Simulation summary

Calculations on Ru3IrSi2 in No. 123 with PBE yield a unit-cell volume (6 atoms) of 78.96 Å³. Calculations on Ti4CN3 in No. 10 with r²SCAN+SOC yield a conventional cell volume (8 atoms) of 77.29 Å³ and a volume per atom of 9.661 Å³. Calculations on YSc4InN6 in P4mm with PBEsol yield a unit cell volume of 144.1 Å³ and a number of atoms in the cell of 12. With PET-OMAD-S (machine-learned potential), we obtain for Na2Zn2SiSe in No. 99 a unit-cell volume (6 atoms) of 122.4 Å³ and a volume per atom of 20.39 Å³. Calculations on Sc3Zr5N8 in No. 166 with LDA yield a unit cell volume (hexagonal axes, 48 atoms) of 543.4 Å³. Calculations on CaRuRhP2 in No. 119 with LAK yield a unit-cell volume (10 atoms) of 161.0 Å³. With r2SCAN, we obtain for Zn4AlIn3N4O4 in P1 a cell volume V (16 atoms) of 208.7 Å³ and a volume per atom of 13.04 Å³. With PBEsol, we obtain for PbGeP2 in I-42d a unit cell volume (16 atoms) of 367.3 Å³ and a volume per atom of 22.95 Å³. With r2SCAN, we obtain for La3Mg2Ga in No. 164 a unit cell volume of 177.2 Å³ and a number of atoms in the cell of 6. With r2SCAN, we obtain for B1 aluminum nitride a unit cell volume of 65.66 Å³ and a number of atoms in the cell of 8. With r2SCAN, we obtain for BaNiSe2 in No. 129 a unit cell volume (8 atoms) of 201.3 Å³ and a volume per atom of 25.16 Å³. Calculations on Pd2Au3Bi2Si3 in No. 10 with PET-OMat-S (machine-learned potential) (remark: doubtful: it relaxed to a cell whose proportions differ from the given one's by over 8%) yield a unit-cell volume of 200.0 Å³ and a number of atoms in the cell of 10.